With OFR2, we obtain for TiFeCoSi (P4_2/mmc) (remark: doubtful: it includes the strain energy of another functional's geometry) an energy relative to the F-43m ordering of 125.8 meV per atom.